DFT results

KNaTiO4 (No. 15) by derived from HSE06, and from the study of self-trapping (r²SCAN, with the carrier's self-interaction removed), with any spin-orbit correction → theoretical band gap, with any spin-orbit shift, less the depth of the self-trapped hole's level 1.90 eV